DFT results

monoclinic FeNbTe3 in #11 (ferromagnetic (010) planes stacked antiferromagnetically) was studied in PBE (remark: doubtful: it includes the strain energy of another functional's geometry), where its energy difference E − E(FM start) equals 29.97 meV per Fe atom.